Simulation summary

| Formula | Space group | Functional | Result |
|---|---|---|---|
| BiSbTeSe2 | R3m, no. 160 | revPBE+D3 | unit cell volume (hexagonal axes, Z = 3) 423.3 Å³ |
| MgY2Al7 | P-4m2, no. 115 | LDA | unit-cell volume (Z = 1) 196.2 Å³ |
| Na2PtCl6 | Fm-3m, no. 225 | MACE-MPA-0 (machine-learned potential) | unit-cell volume (36 atoms) 927.0 Å³; volume per atom 25.75 Å³ |
| Sc2SbBi | P63/mmc, no. 194 | LDA | volume of the unit cell 198.1 Å³; number of atoms in the cell 8 |
| TmBi2O4Cl | P4/mmm, no. 123 | r2SCAN+rVV10 | unit-cell volume 129.3 Å³; number of atoms in the cell 8 |
| PbHgSe2 | Amm2, no. 38 | rev-vdW-DF2 | unit cell volume (Z = 2) 211.4 Å³ |
| Hg5S2Se3 | I-4m2, no. 119 | r2SCAN | cell volume 562.2 Å³; number of formula units Z 2; volume per atom 28.11 Å³ |
| HfZrMn2Rh2Ge2 | P-4m2 | SevenNet-l3i5 (machine-learned potential) | unit cell volume 119.2 Å³; number of atoms in the cell 8 |
| ZrSn2GeSi2N8 | Pm, no. 6 | PBE | volume of the conventional unit cell (Z = 1) 198.0 Å³ |
| Ag2OsCl4F2 | C2/m, no. 12 | r2SCAN+rVV10 | unit cell volume (18 atoms) 407.7 Å³; volume per atom 22.65 Å³ |
| ZrNbNi6 | P-6m2 | r2SCAN | unit cell volume 99.20 Å³; number of atoms in the cell 8; volume per atom 12.40 Å³ |
| scandium oxide | R-3c, no. 167 | PBE | unit cell volume (hexagonal axes) 356.3 Å³; number of atoms in the cell 30; volume per atom 11.88 Å³ |
| Ti4Ni4In2BiSb | I-4, no. 82 | PBEsol | unit cell volume 411.4 Å³; number of formula units Z 2; volume per atom 17.14 Å³ |
| magnesium selenate | Cmcm, no. 63 | PBEsol | volume of the unit cell 293.0 Å³; number of atoms in the cell 24 |
| TiCoSi | Pnma, no. 62 | PBEsol | unit cell volume 151.6 Å³; number of formula units Z 4 |
| CdZn5S4Te2 | R3 | r2SCAN-L | volume of the unit cell (hexagonal axes, 36 atoms) 841.4 Å³ |
| Fe3PtPd4 | Pmmm, no. 47 | EAM (force field) | volume of the conventional unit cell 108.7 Å³; number of atoms in the cell 8; volume per atom 13.59 Å³ |
| CaPbSeS | P4mm, no. 99 | HISS | unit cell volume (8 atoms) 210.9 Å³; volume per atom 26.36 Å³ |
| Ba5Co17Si8 | Amm2 | PBE | unit cell volume (Z = 2) 948.0 Å³ |
| MgZnTe2 | Pm, no. 6 | r2SCAN | unit cell volume 497.9 Å³; number of atoms in the cell 16 |
| Li8SeS3 | Pm-3m | PET-OMAD-S (machine-learned potential) | unit cell volume 187.8 Å³; number of atoms in the cell 12 |
| Ba3Sr2N2S2 | Cm, no. 8 | r2SCAN | cell volume (18 atoms) 510.9 Å³ |
| wurtzite cadmium telluride | P63mc, no. 186 | PBEsol | conventional cell volume 135.5 Å³; number of atoms in the cell 4 |
| CdZnO2 | P4/mmm, no. 123 | PBE | volume of the unit cell 47.98 Å³; number of formula units Z 1; volume per atom 12.00 Å³ |